{"formula": "B1 BrNa", "xc": "PBE", "volume of the unit cell (Z = 4) [Å³]": 221.4}
{"formula": "SSeZn2", "sg": "R3m", "xc": "PW91", "volume of the unit cell (hexagonal axes) [Å³]": 266.3, "number of formula units Z": 3, "volume per atom [Å³]": 22.19}
{"formula": "AsB2N", "sg": "C2", "xc": "rev-vdW-DF2", "volume of the unit cell [Å³]": 461.0, "number of atoms in the cell": 32}
{"formula": "α-Al2O3", "xc": "LDA", "volume of the unit cell (hexagonal axes, Z = 6) [Å³]": 249.1}
{"formula": "Zn2TeS", "sg": "I-42d", "xc": "HSEsol", "volume of the unit cell [Å³]": 372.0, "number of formula units Z": 4}
{"formula": "In5RhSm", "sg": "P4/mmm", "xc": "r2SCAN", "volume of the unit cell [Å³]": 162.2, "number of atoms in the cell": 7, "volume per atom [Å³]": 23.17}
{"formula": "CoF6K2Mn", "sg": "P4/mmm", "xc": "PBEsol", "remark": "not the ground state", "volume of the unit cell [Å³]": 137.4, "number of formula units Z": 1, "volume per atom [Å³]": 13.74}
{"formula": "CaPtGeSi2", "sg": "I4mm", "xc": "r2SCAN", "volume of the unit cell (Z = 2) [Å³]": 183.5}
{"formula": "Ti6Nb3Ni2Pd", "sg": "Cmmm", "xc": "MACE-MPA-0 (machine-learned potential)", "volume of the unit cell [Å³]": 383.1, "number of atoms in the cell": 24, "volume per atom [Å³]": 15.96}
{"formula": "BGa3In2N6", "sg": "Pmm2", "xc": "r²SCAN+SOC", "volume of the unit cell [Å³]": 139.0, "number of formula units Z": 1}
{"formula": "AgCdCsS2", "sg": "Cmme", "xc": "r²SCAN+rVV10", "volume of the unit cell [Å³]": 552.0, "number of formula units Z": 4, "volume per atom [Å³]": 27.60}
{"formula": "CaAu2Sb2", "sg": "P21/m", "xc": "r²SCAN+rVV10", "volume of the unit cell (10 atoms) [Å³]": 248.7}
{"formula": "ordered CrS1.5Se0.5", "sg": "P3m1", "xc": "LDA+U", "volume of the unit cell [Å³]": 97.06, "number of atoms in the cell": 6}
{"formula": "Na2S3Zn2", "sg": "P2_1/c", "xc": "PET-OMAD-S (machine-learned potential)", "volume of the unit cell [Å³]": 295.3, "number of atoms in the cell": 14, "volume per atom [Å³]": 21.09}
{"formula": "C15H10BrHgI2N3O", "sg": "P2_1/m", "xc": "r²SCAN+rVV10", "volume of the unit cell (66 atoms) [Å³]": 851.4}
{"formula": "BiNbO4", "sg": "Pnna", "xc": "PBE", "volume of the unit cell [Å³]": 348.0, "number of atoms in the cell": 24}
{"formula": "Al2AsBP2", "sg": "I-4m2", "xc": "r2SCAN", "volume of the unit cell [Å³]": 216.9, "number of formula units Z": 2, "volume per atom [Å³]": 18.08}
{"formula": "Al2InNi5", "sg": "Cmmm", "xc": "r2SCAN", "volume of the unit cell [Å³]": 196.2, "number of formula units Z": 2, "volume per atom [Å³]": 12.26}
{"formula": "AlRh6Si4", "sg": "P-6m2", "xc": "HSE06", "volume of the unit cell [Å³]": 150.4, "number of formula units Z": 1}
{"formula": "Ca4Mn3Zn", "sg": "Pmm2", "xc": "PBEsol", "volume of the unit cell [Å³]": 200.2, "number of atoms in the cell": 8}
{"formula": "Na2PdP", "sg": "Cmcm", "xc": "r²SCAN+rVV10", "volume of the unit cell [Å³]": 316.6, "number of atoms in the cell": 16, "volume per atom [Å³]": 19.79}
{"formula": "Sb2PoTe2", "sg": "R-3m", "xc": "r²SCAN+rVV10", "volume of the unit cell (hexagonal axes, Z = 3) [Å³]": 503.1, "volume per atom [Å³]": 33.54}
{"formula": "CdPbSeTe", "sg": "R3m", "xc": "PBEsol", "volume of the unit cell (hexagonal axes, Z = 3) [Å³]": 330.8, "volume per atom [Å³]": 27.56}
{"formula": "GaAl5N5P", "sg": "R3", "xc": "r2SCAN", "volume of the unit cell (hexagonal axes, 36 atoms) [Å³]": 429.3}